Computed values

We ran r2SCAN with HSE06 band edges on Pd(i) in palladous sulfate (PdSO4) (C2/c) (at the chemical potential limit most favorable to the defect) and found that its defect formation enthalpy with the Fermi energy at midgap is 1.84 eV. When F on Se's site in BaB2Se4 (Cc) (site 4a at 0.1 0.22 0.53, in the growth that favours it most) is calculated with r2SCAN+rVV10 with HSE06 band edges (remark: further charges may be stable), the defect formation enthalpy with the Fermi energy at midgap is 1.61 eV. When Al(Si) in Li2MgSi (P-43m) (at the chemical potential limit most favorable to the defect) is calculated with r2SCAN with HSE06 band edges, the defect formation enthalpy with the Fermi energy at midgap is 0.51 eV. When O(i) in rhombohedral BiAlO3 (at the chemical potential limit most favorable to the defect) is calculated with r2SCAN with HSE06 band edges (remark: further charges may be stable), the defect formation enthalpy with the Fermi energy at midgap is 3.31 eV. We ran r2SCAN with HSE06 band edges on interstitial O in Sn2O(CN2) (Pccn) (in equilibrium with the phases into which the crystal would decompose) (remark: further charges may be stable) and found that its defect formation enthalpy with the Fermi energy at midgap is 0.92 eV. When Sn(In) in AgMg2InS4 (I-42m) (at the chemical potential limit most favorable to the defect) is calculated with r2SCAN with HSE06 band edges (remark: further charges may be stable), the defect formation enthalpy with the Fermi energy at midgap is 0.30 eV. We ran r2SCAN with HSE06 band edges on F(O) in yavapaiite-type BaGe(PO4)2 (4i, frac. coords. 0.32 0 0.88, growth conditions minimizing the defect's E_form) and found that its defect formation enthalpy with the Fermi energy at midgap is 0.64 eV. We ran r2SCAN with HSE06 band edges on Mg(Ga) in calcium gallium sulfide (CaGa2S4) (Fddd) (Wyckoff position 32h (0.09, 0.3, 0.25), at the chemical potential limit most favourable to the defect) (remark: further charges may be stable) and found that its defect formation enthalpy with the Fermi energy at midgap is 0.26 eV. We ran r2SCAN with HSE06 band edges on F(O) in Ba3Al(BO3)3 (R-3) (18f position, fractional coordinates 0.02, 0.26, 0.19, synthesis conditions most favouring the defect) and found that its defect formation enthalpy with the Fermi energy at midgap is 0.76 eV. When N(Se) in ordered GeSe0.5S0.5 (Pmc21) (at the chemical potential limit most favorable to the defect) is calculated with r2SCAN+rVV10 with HSE06 band edges (remark: further charges may be stable), the defect formation enthalpy with the Fermi energy at midgap is 1.65 eV. When O on Si's site in Ca3SiO (Imma) (in the growth that favours it most) is calculated with r2SCAN with HSE06 band edges (remark: further charges may be stable), the defect formation enthalpy with the Fermi energy at midgap is 2.53 eV.